Calculated properties

formula  symmetry  system  functional  remark  result
SrAu4P2  R-3m  -  WC  -  near-Fermi-level density of states (DOS, window half-width ≈ 0.2 eV) 0.220 states/eV per atom
CoAgInBi  Pmn21  -  r2SCAN meta-GGA  -  near-Fermi-level density of states (DOS, window half-width ≈ 0.2 eV) 0.537 states/eV per atom
NbIr2Co  Ama2  -  r2SCAN meta-GGA  -  near-Fermi-level density of states (DOS, window half-width ≈ 0.2 eV) 0.547 states/eV per atom; isotropic shear modulus μ (Hill approximation) 164.3 GPa; modulus of elasticity (Hill average) 418.4 GPa; Poisson's ratio νH in the Hill approximation 0.273; aggregate compressional wave velocity VP 5.745 km s⁻¹; isotropic aggregate VS 3.209 km s⁻¹
YGaI  P-3m1  freestanding sheet, 1 layer  SG4  -  near-Fermi-level density of states (DOS, window half-width ≈ 0.2 eV) 0.263 states/eV per atom
NiMgZn5  P4/mmm  on the lattice of NiAgZn5  r2SCAN meta-GGA  -  near-Fermi-level density of states (DOS, window half-width ≈ 0.2 eV) 0.344 states/eV per atom
(110) MgYAu2 surface  P4/mmm  4.8 Å film  HSE12s  doubtful  near-Fermi-level density of states (DOS, window half-width ≈ 0.2 eV) 0.683 states/eV per atom
SrMoS3  Pm-3m  at 1.5 GPa  r2SCAN meta-GGA  -  near-Fermi-level density of states (DOS, window half-width ≈ 0.2 eV) 0.491 states/eV per atom
Sc3C2  P-3m1  -  r2SCAN+rVV10  -  near-Fermi-level density of states (DOS, window half-width ≈ 0.2 eV) 0.358 states/eV per atom
Zn4As  Pm-3m  -  r2SCAN meta-GGA  -  near-Fermi-level density of states (DOS, window half-width ≈ 0.2 eV) 0.358 states/eV per atom
Pt3Ag7  C2/m  +0.75% biaxial strain in the (001) plane  HSE06 hybrid DFT  -  near-Fermi-level density of states (DOS, window half-width ≈ 0.2 eV) 0.238 states/eV per atom
Ta  Pm-3n  -  DFT (PBEsol)  -  near-Fermi-level density of states (DOS, window half-width ≈ 0.2 eV) 0.991 states/eV per atom
TiMnCoGa  F-43m  -1.6% biaxial strain in the (001) plane  DFT (PBEsol)  -  near-Fermi-level density of states (DOS, window half-width ≈ 0.2 eV) 1.052 states/eV per atom; Fermi-surface average of vF 1.344 10⁵ m/s; near-EF spin polarization -88.53 %; maximum atom-resolved spin moment 0.896 Bohr magnetons; magnetocrystalline anisotropy energy E_MCA (positive favors an easy axis) -0.008 meV per atom; MCA energy density (+ easy axis, − easy plane) -0.112 MJ/m³
CaAg2Si2  I4/mmm  +1.2% biaxial strain in the (100) plane  vdW-DF-C09  -  near-Fermi-level density of states (DOS, window half-width ≈ 0.2 eV) 0.282 states/eV per atom; E(ε) − E(0) 2.887 meV per atom; avg. in-plane stress (+ = tension) 1.920 GPa
CoCuAl2  I4/mmm  -2% uniaxial strain along [110]  LAK  -  near-Fermi-level density of states (DOS, window half-width ≈ 0.2 eV) 0.470 states/eV per atom
BaVNiP2  I-4m2  +1% biaxial strain in the (001) plane  DFT (PBEsol)  -  near-Fermi-level density of states (DOS, window half-width ≈ 0.2 eV) 0.417 states/eV per atom; near-EF spin polarization 51.89 %; maximum atom-resolved spin moment 0.954 Bohr magnetons; magnetocrystalline anisotropy energy E_MCA (positive favors an easy axis) 0.004 meV per atom; MCA energy density (+ easy axis, − easy plane) 0.031 MJ/m³; element-resolved orbital moment for the most magnetic element -0.005 Bohr magnetons
NaGaTe2  R-3m  -  r2SCAN meta-GGA  -  near-Fermi-level density of states (DOS, window half-width ≈ 0.2 eV) 0.216 states/eV per atom; Fermi-surface average of vF 4.024 10⁵ m/s